At the r2SCAN+rVV10 with HSE06 band edges level, the Fm3̄m CeO₂(110)/R3̄c LaAlO₃(101̄4) heterointerface shows a VBM of the film relative to the substrate of -0.0783 eV and a CBM of the film relative to the substrate of -1.84 eV.

At the HSEsol level, α-IrV (uniaxially strained by -1.5% along [100]) shows a lowest Γ-point phonon frequency excluding acoustic modes (imaginary reported as negative) of 132.9 cm-1.

According to r2SCAN+rVV10, CaCuMnTe3 (P21/m) has a volume per atom of 25 Å^3/atom.

At the r2SCAN level, Hf₂Pb₄Sb₂O₁₃ (Imm2, No. 44) shows an avg. Bader charge (Pb) of 1.39 e, an avg. Bader charge (Hf) of 2.74 e, an avg. Bader charge (Sb) of 3.11 e and an avg. Bader charge (O) of -1.33 e.

According to r2SCAN+rVV10 with HSE06 band edges, the Pnma YAlO₃(001)/P3₂21 SiO₂(101̄0) heterointerface has a VBM of the film relative to the substrate of 1.54 eV and a CBM of the film relative to the substrate of 1.03 eV.

At the r2SCAN level, BaTeF₆ (C2/m, No. 12) shows an avg. Bader charge (Ba) of 1.78 e, an avg. Bader charge (Te) of 2.79 e and an avg. Bader charge (F) of -0.76 e.

According to r2SCAN+rVV10, GeSb2Se4 (R-3m) (at 1.5 GPa) has a lowest Γ-point phonon frequency excluding acoustic modes (imaginary reported as negative) of 36.88 cm-1.

At the r2SCAN level, the (101̄1) face of Ta₃SiO₆ (R3̄m, No. 166) shows a specific surface energy of 1.5 J/m2.